Crystal  Space group  Theory  Remark  Result
GeSe2  Fdd2  r²SCAN+rVV10  -  volume of the unit cell 2100 Å³; number of formula units Z 24
Sn2GeSi5  P1  GFN1-xTB (tight binding)  -  unit-cell volume (16 atoms) 390.8 Å³
Sr5Ga5Sn  P-6m2  r2SCAN meta-GGA  -  unit-cell volume (Z = 1) 303.4 Å³
ScInAl2O6  Cm  DFT (PBEsol)  -  unit cell volume (Z = 2) 228.6 Å³
In4B2As3Sb3  P3m1  PET-OMat-S (machine-learned potential)  -  unit cell volume (Z = 1) 327.1 Å³; volume per atom 27.26 Å³
Tl4AsF  R-3m  PBE+D3(BJ)  -  cell volume (hexagonal axes) 485.5 Å³; number of formula units Z 3
PdNi3Si2  P4mm  DFT-LDA  -  volume of the conventional unit cell (Z = 1) 69.56 Å³
TaNb4As5  C2/m  optB88-vdW  -  unit cell volume (20 atoms) 375.5 Å³
Ni3Cu2Al  C2/m  HSE06 hybrid DFT  doubtful  volume of the unit cell 135.0 Å³; number of formula units Z 2; volume per atom 11.25 Å³
CsRbAgSb  P21/m  r²SCAN+rVV10  -  cell volume (Z = 2) 309.9 Å³
RbO  Fm-3m  DFT (PBEsol)  -  conventional cell volume (8 atoms) 174.5 Å³
Rh3AuGe4  Pm  r2SCAN meta-GGA  -  volume of the unit cell 127.0 Å³; number of atoms in the cell 8
Mn2AuI8  C2/m  r²SCAN+U+rVV10  -  unit-cell volume 851.0 Å³; number of formula units Z 2
LiTaPt2  P4/mmm  DFT (PBEsol)  -  unit cell volume 56.91 Å³; number of atoms in the cell 4
Sn(CO3)2  P21/c  r2SCAN meta-GGA  -  volume of the conventional unit cell (18 atoms) 203.4 Å³
GeSiN2  P3m1  PET-OMat-S+D3(BJ) (machine-learned potential)  -  cell volume V 51.85 Å³; number of atoms in the cell 4
LaCd2HgSi  I4mm  PET-OMat-S (machine-learned potential)  -  conventional cell volume 238.5 Å³; number of formula units Z 2; volume per atom 23.85 Å³
Ca2CdZn3Te6  P3m1  PET-OMat-S (machine-learned potential)  -  volume of the conventional unit cell 421.6 Å³; number of atoms in the cell 12
Re3B  Cmcm  r2SCAN meta-GGA  -  conventional cell volume (Z = 4) 197.5 Å³; volume per atom 12.35 Å³
Ba2HfZrSe6  P-3m1  DFT (PBEsol)  -  volume of the unit cell 272.7 Å³; number of formula units Z 1; volume per atom 27.27 Å³
AgS  C2/c  r2SCAN meta-GGA  -  unit cell volume (8 atoms) 159.4 Å³
Y5ZrZn6  Immm  PET-MAD-S 1.6 (machine-learned potential)  -  unit cell volume 525.5 Å³; number of formula units Z 2; volume per atom 21.90 Å³
Mg6OsS6O2  I4/mmm  r2SCAN meta-GGA  -  unit cell volume 504.5 Å³; number of atoms in the cell 30
V3Ir2Pt  P4/mmm  r2SCAN meta-GGA  -  unit cell volume 83.04 Å³; number of atoms in the cell 6
ZnGaAlSiN4  Pc  HSE06 hybrid DFT  -  conventional cell volume 169.3 Å³; number of atoms in the cell 16
corundum-type In2O3  R-3c  CHGNet 0.3.0 (machine-learned potential)  -  unit cell volume (hexagonal axes, 30 atoms) 397.8 Å³
MnFeAs2  Pmn21  r2SCAN meta-GGA  -  volume of the unit cell (Z = 2) 124.1 Å³
K2Ba2BiSb  P-4m2  CHGNet 0.3.0+D3(BJ) (machine-learned potential)  -  conventional cell volume 553.8 Å³; number of atoms in the cell 12
MoPt2Cu  P4/mmm  DFT (PBEsol)  -  conventional cell volume 56.27 Å³; number of formula units Z 1
MnSb2F12  P-1  rVV10  -  unit cell volume 209.1 Å³; number of atoms in the cell 15
KSi2N3  Cmc21  r²SCAN+rVV10  -  cell volume V 267.1 Å³; number of formula units Z 4
2H-SiGe  -  PET-OMAD-S (machine-learned potential)  -  conventional cell volume 84.78 Å³; number of formula units Z 2; volume per atom 21.19 Å³